Calculated properties

1. ordered Rb0.5Na0.5NH2 (Pnma): r²SCAN+rVV10 mean on site force constant (Rb) 34 N/m, mean on site force constant (Na) 65 N/m, mean on site force constant (N) 479 N/m, mean on site force constant (H) 242 N/m
2. ordered Hf0.875Zr0.125O2 (P1): DFT-r2SCAN mean on site force constant (Hf) 360 N/m, mean on site force constant (Zr) 350 N/m, mean on site force constant (O) 227 N/m
3. Ni(SCN)2 (C2/m): r²SCAN+rVV10 mean on site force constant (Ni) 150 N/m, mean on site force constant (C) 774 N/m, mean on site force constant (N) 663 N/m, mean on site force constant (S) 231 N/m
4. SrBiO(AsO4) (P-1): DFT-r2SCAN mean on site force constant (Sr) 110 N/m, mean on site force constant (Bi) 232 N/m, mean on site force constant (As) 781 N/m, mean on site force constant (O) 222 N/m